We ran MACE-MPA-0 (machine-learned potential) on HgCu₂SiO₄ (Pmn2₁, #31) and found that its cell volume V is 203.1 Å³, its number of formula units Z is 2 and its volume per atom is 12.69 Å³.